Simulation summary

Q: What does r²SCAN+rVV10 give for C2H8I2N4S2 (C2/c)?
A: The H–N nearest-neighbor distance is 1.01 Å, the C–N nearest-neighbor distance is 1.32 Å, the C–S nearest-neighbor distance is 1.73 Å, the S–I nearest-neighbor distance is 2.64 Å and the H–I nearest-neighbor distance is 2.83 Å.

Q: What does DFT-r2SCAN give for HfNb2Fe9 (R-3m)?
A: The Fe–Fe nearest-neighbor distance is 2.40 Å, the Nb–Fe nearest-neighbor distance is 2.80 Å and the Hf–Fe nearest-neighbor distance is 2.82 Å.

Q: What does DFT-r2SCAN give for Mg5ZrIr6 (Cmmm)?
A: The Mg–Ir nearest-neighbor distance is 2.68 Å and the Zr–Ir nearest-neighbor distance is 2.72 Å.

Q: What does r²SCAN+rVV10 give for As2Cl2Cs5 (Cmce)?
A: The As–As nearest-neighbor distance is 2.40 Å and the Cs–Cl nearest-neighbor distance is 3.44 Å.

Q: What does r²SCAN+rVV10 give for CdCl4LiRb (P2_1/m)?
A: The Li–Cl nearest-neighbor distance is 2.26 Å, the Cd–Cl nearest-neighbor distance is 2.49 Å and the Rb–Cl nearest-neighbor distance is 3.13 Å.

Task: estimate the DFT-r2SCAN result for Fr3O8Ru2 (R-3m).
Answer: Ru–O nearest-neighbor distance 1.74 Å and Fr–O nearest-neighbor distance 3.13 Å

Task: estimate the r²SCAN+rVV10 result for C12H16Cs2N12O16Zn (C2/m).
Answer: O–H nearest-neighbor distance 0.98 Å, N–H nearest-neighbor distance 1.03 Å, C–O nearest-neighbor distance 1.22 Å, C–N nearest-neighbor distance 1.35 Å, Zn–O nearest-neighbor distance 2.10 Å and Cs–O nearest-neighbor distance 3.01 Å

Task: estimate the DFT-r2SCAN result for CCrFe2 (Pnma).
Answer: Fe–C nearest-neighbor distance 1.99 Å and Cr–C nearest-neighbor distance 2.03 Å

Task: estimate the r²SCAN+rVV10 result for C26H22CuN4O10 (P-1).
Answer: H–O nearest-neighbor distance 1.00 Å, H–C nearest-neighbor distance 1.08 Å, N–O nearest-neighbor distance 1.23 Å, C–O nearest-neighbor distance 1.25 Å, N–C nearest-neighbor distance 1.34 Å and C–C nearest-neighbor distance 1.38 Å

Q: What does r²SCAN+rVV10 give for Bi2Hf (Fmmm)?
A: The Hf–Bi nearest-neighbor distance is 3.04 Å.

Task: estimate the DFT-r2SCAN result for Cu2Mg3RhY3 (P-62m).
Answer: Mg–Rh nearest-neighbor distance 2.72 Å, Mg–Cu nearest-neighbor distance 2.83 Å and Y–Rh nearest-neighbor distance 2.97 Å

Q: What does DFT-r2SCAN give for Ge3La2Zn (Pmm2)?
A: The Zn–Ge nearest-neighbor distance is 2.44 Å, the Ge–Ge nearest-neighbor distance is 2.48 Å and the La–Ge nearest-neighbor distance is 3.25 Å.

Q: What does DFT-r2SCAN give for Ag3La4Rh (P4/mmm)?
A: The La–Rh nearest-neighbor distance is 3.11 Å and the La–Ag nearest-neighbor distance is 3.27 Å.

Task: estimate the r²SCAN+U result for Ni3(SeO3)3·H2O (P-1).
Answer: H–O nearest-neighbor distance 0.97 Å, Se–O nearest-neighbor distance 1.67 Å and Ni–O nearest-neighbor distance 1.99 Å

Q: What does r²SCAN+rVV10 give for LiLuSTe (P3m1)?
A: The Li–S nearest-neighbor distance is 2.37 Å, the Lu–S nearest-neighbor distance is 2.67 Å and the Li–Te nearest-neighbor distance is 2.74 Å.

Task: estimate the r²SCAN+U result for CuF12K4Mg3 (I4/mmm).
Answer: Cu–F nearest-neighbor distance 1.92 Å, Mg–F nearest-neighbor distance 1.96 Å and K–F nearest-neighbor distance 2.81 Å

Q: What does DFT-r2SCAN give for Ag2AuNpO6 (C2/m)?
A: The Np–O nearest-neighbor distance is 1.84 Å, the Au–O nearest-neighbor distance is 1.98 Å and the Ag–O nearest-neighbor distance is 2.25 Å.

Task: estimate the r²SCAN+rVV10 result for C10H6N2O4 (C2/c).
Answer: C–H nearest-neighbor distance 1.08 Å, C–O nearest-neighbor distance 1.21 Å, O–N nearest-neighbor distance 1.23 Å, C–C nearest-neighbor distance 1.33 Å and C–N nearest-neighbor distance 1.40 Å

Task: estimate the DFT-r2SCAN result for ScTi6Sn4 (R-3m).
Answer: Ti–Ti nearest-neighbor distance 2.80 Å, Sc–Sn nearest-neighbor distance 2.84 Å and Ti–Sn nearest-neighbor distance 2.88 Å

Q: What does DFT-r2SCAN give for AgTi2Se4 (P2/m)?
A: The Ti–Se nearest-neighbor distance is 2.57 Å and the Ag–Se nearest-neighbor distance is 2.75 Å.

Q: What does DFT-r2SCAN give for Ac2CuKO5 (P4/mbm)?
A: The Cu–O nearest-neighbor distance is 1.83 Å, the Ac–O nearest-neighbor distance is 2.48 Å and the K–O nearest-neighbor distance is 2.86 Å.

Task: estimate the r²SCAN+rVV10 result for Rb6AgCl5 (C2/m).
Answer: Rb–Cl nearest-neighbor distance 3.20 Å and Rb–Ag nearest-neighbor distance 3.44 Å

Q: What does DFT-r2SCAN give for Nb5Mo4Mn (P4/mmm)?
A: The Nb–Mn nearest-neighbor distance is 2.76 Å and the Nb–Mo nearest-neighbor distance is 2.76 Å.

Task: estimate the r²SCAN+rVV10 result for C15H18N2O2 (P1).
Answer: H–N nearest-neighbor distance 1.02 Å, C–H nearest-neighbor distance 1.08 Å, C–O nearest-neighbor distance 1.23 Å and C–C nearest-neighbor distance 1.35 Å

Task: estimate the DFT-r2SCAN result for IrLiPbZr (F-43m).
Answer: Li–Pb nearest-neighbor distance 2.83 Å, Li–Zr nearest-neighbor distance 2.83 Å and Zr–Ir nearest-neighbor distance 2.83 Å

Q: What does DFT-r2SCAN give for NiV7 (I4/mmm)?
A: The V–V nearest-neighbor distance is 2.52 Å and the V–Ni nearest-neighbor distance is 2.56 Å.

Q: What does DFT-r2SCAN give for GaIr3Y4 (Pmm2)?
A: The Ir–Ga nearest-neighbor distance is 2.55 Å, the Ir–Ir nearest-neighbor distance is 2.73 Å and the Y–Ir nearest-neighbor distance is 2.85 Å.

Task: estimate the r²SCAN+rVV10 result for C15H18N2O4 (P-1).
Answer: C–H nearest-neighbor distance 1.08 Å, C–N nearest-neighbor distance 1.30 Å, C–O nearest-neighbor distance 1.34 Å and C–C nearest-neighbor distance 1.37 Å

Q: What does DFT-r2SCAN give for AmH8KN4 (C2/c)?
A: The N–H nearest-neighbor distance is 1.02 Å, the Am–N nearest-neighbor distance is 2.42 Å and the K–N nearest-neighbor distance is 2.87 Å.

Task: estimate the DFT-r2SCAN result for Zn3SnS2F6 (P-3m1).
Answer: Sn–F nearest-neighbor distance 1.99 Å and Zn–S nearest-neighbor distance 2.21 Å

Task: estimate the r²SCAN+rVV10 result for PtTeSe4 (C2/m).
Answer: Pt–Se nearest-neighbor distance 2.53 Å and Te–Se nearest-neighbor distance 2.79 Å

Task: estimate the r²SCAN+rVV10 result for C22H16Ag4N14O12 (P-1).
Answer: N–H nearest-neighbor distance 1.03 Å, C–H nearest-neighbor distance 1.08 Å, C–O nearest-neighbor distance 1.23 Å, C–N nearest-neighbor distance 1.34 Å, C–C nearest-neighbor distance 1.38 Å and Ag–N nearest-neighbor distance 2.12 Å